DFT results

compound	space group	case	theory	remark	result
Ba2ZnSi2O7	C2/c	Va_Zn center	r2SCAN with HSE06 band edges	-	free-to-bound emission linewidth at 300 K (electron capture in charge state -1) 0.76 eV
wurtzite MgTe	P63mc	Ni on Mg's site	r2SCAN+rVV10 with HSE06 band edges	-	photoluminescence linewidth at 300 K for recombination of a valence-band hole with the defect in charge state -1 0.25 eV
Li5TaO5	C2/m	Ta vacancy	r2SCAN with HSE06 band edges	further charges may be stable	photoluminescence linewidth at 300 K for recombination of a valence-band hole with the defect in charge state -3 0.66 eV
Sr2Bi2O7	Imma	Bi_i center	r2SCAN with HSE06 band edges	further charges may be stable	free-to-bound emission linewidth at 300 K (electron capture in charge state +5) 0.34 eV
Y3Au3Bi4	I-43d	Y_Au center	r2SCAN+rVV10 with HSE06 band edges	-	free-to-bound emission linewidth at 300 K (electron capture in charge state +2) 0.17 eV
Y3Ga5O12	Ia-3d	O vacancy	r2SCAN with HSE06 band edges	further charges may be stable	photoluminescence linewidth at 300 K for recombination of a valence-band hole with the defect in charge state +1 0.70 eV
CuZn2AlSe4	I-42m	Se vacancy	r2SCAN with HSE06 band edges	-	photoluminescence linewidth at 300 K for recombination of a valence-band hole with the defect in charge state -1 0.35 eV
MgSb2O4	P4_2/mbc	F_O center, Wyck. 8h, x/a = 0.13, y/b = 0.4, z/c = 0	r2SCAN with HSE06 band edges	-	photoluminescence linewidth at 300 K for recombination of a valence-band hole with the defect in charge state 0 0.45 eV
pyrite-type GeN2	Pa-3	Ge vacancy	r2SCAN with HSE06 band edges	-	free-to-bound emission linewidth at 300 K (electron capture in charge state -3) 0.34 eV
Li2Mg2P3O9N	P2_13	Va_O center, site multiplicity 12, Wyckoff letter b, coordinates 0.01, 0.89, 0.21	r2SCAN with HSE06 band edges	further charges may be stable	free-to-bound emission linewidth at 300 K (electron capture in charge state +2) 1.07 eV
theta-Al2O3	-	S_O center, crystallographic site 4i, (x, y, z) = (0.16, 0, 0.61)	r2SCAN with HSE06 band edges	further charges may be stable	free-to-bound emission linewidth at 300 K (electron capture in charge state +1) 0.74 eV
GaAlP2	P-4m2	Va_Ga center	r2SCAN with HSE06 band edges	further charges may be stable	photoluminescence linewidth at 300 K for recombination of a valence-band hole with the defect in charge state -2 0.22 eV
BaGeF6	R-3m	Al_Ge center	r2SCAN with HSE06 band edges	further charges may be stable	free-to-bound emission linewidth at 300 K (electron capture in charge state 0) 1.02 eV
RbAgSe4	P2_12_12_1	As_Se center, Wyckoff position 4a (0.14, 0.36, 0.82)	r2SCAN+rVV10 with HSE06 band edges	-	photoluminescence linewidth at 300 K for recombination of a valence-band hole with the defect in charge state -1 0.27 eV
CuPt-ordered Ga2AsP	-	P_Ga center, Wyckoff position 3a (0, 0, 0)	r2SCAN with HSE06 band edges	-	free-to-bound emission linewidth at 300 K (electron capture in charge state +2) 0.29 eV
Sc2TeSe2	Immm	Mn on Sc's site	r2SCAN+rVV10 with HSE06 band edges	-	free-to-bound emission linewidth at 300 K (electron capture in charge state 0) 0.31 eV
SrZnF4	I4_1/a	Li_Sr center	r2SCAN with HSE06 band edges	-	free-to-bound emission linewidth at 300 K (electron capture in charge state 0) 1.12 eV
Si2(CN2)N2	Aea2	Ta_C center	DD-RSH-CAM	further charges may be stable	photoluminescence linewidth at 300 K for recombination of a valence-band hole with the defect in charge state 0 1.08 eV
Ca3WO6	R-3	Va_Ca center	r2SCAN with HSE06 band edges	-	free-to-bound emission linewidth at 300 K (electron capture in charge state -1) 0.75 eV
Cd4OS3	Pmn2_1	N_O center	r2SCAN with HSE06 band edges	-	photoluminescence linewidth at 300 K for recombination of a valence-band hole with the defect in charge state -1 0.29 eV
SrTiSiO5	C2/c	F_O center, Wyck. 4e, frac. coords [0, 0.06, 0.25]	r2SCAN with HSE06 band edges	further charges may be stable; Its formation energy is below zero at every Fermi level, so either the crystal takes up this defect in bulk, or a competing phase that would limit it isn't listed	photoluminescence linewidth at 300 K for recombination of a valence-band hole with the defect in charge state 0 0.74 eV
Ba2(BO3)Br	P-3m1	K_Ba center, Wyckoff 2d, x = 1/3, y = 2/3, z = 0.7	r2SCAN with HSE06 band edges	further charges may be stable	free-to-bound emission linewidth at 300 K (electron capture in charge state 0) 0.71 eV
KHfS2F	P21/m	V on Hf's site	r2SCAN with HSE06 band edges	-	photoluminescence linewidth at 300 K for recombination of a valence-band hole with the defect in charge state -1 0.46 eV
sinoite (Si2ON2)	-	Mg_Si center	HSE06 hybrid DFT	-	free-to-bound emission linewidth at 300 K (electron capture in charge state -1) 0.79 eV
TiSn3O8	Immm	H_i center	DD-RSH-CAM	further charges may be stable	photoluminescence linewidth at 300 K for recombination of a valence-band hole with the defect in charge state 0 0.74 eV
Li4Ca(BO3)2	Pnnm	N_O center, on the 4g position, fractional coordinates 0.25, 0.86, 0	r2SCAN with HSE06 band edges	-	free-to-bound emission linewidth at 300 K (electron capture in charge state 0) 0.85 eV
YScO2(O2)	Cm	N on O's site, site 2a at 0.78 0 0.66	r2SCAN with HSE06 band edges	-	free-to-bound emission linewidth at 300 K (electron capture in charge state 0) 0.73 eV
HfS3	Cmcm	Se_S center, on the 8g position, fractional coordinates 0.2, 0.91, 0.25	r2SCAN+rVV10 with HSE06 band edges	-	photoluminescence linewidth at 300 K for recombination of a valence-band hole with the defect in charge state -2 0.39 eV
wurtzite AlN	-	Al_i center	r2SCAN with HSE06 band edges	-	photoluminescence linewidth at 300 K for recombination of a valence-band hole with the defect in charge state +2 0.87 eV
InAlAs2	R3m	As_Al center	r2SCAN+rVV10 with HSE06 band edges	-	free-to-bound emission linewidth at 300 K (electron capture in charge state +1) 0.24 eV
CaZr2TeO8	Cmmm	N_O center, 4j site at (0, 0.28, 0.5)	r2SCAN with HSE06 band edges	-	photoluminescence linewidth at 300 K for recombination of a valence-band hole with the defect in charge state -1 0.67 eV
BaZnSnS4	Fdd2	Ni_Sn center, site multiplicity 16, Wyckoff letter b, coordinates 0.07, 0.38, 0.29	r2SCAN+rVV10 with HSE06 band edges	further charges may be stable	free-to-bound emission linewidth at 300 K (electron capture in charge state 0) 0.43 eV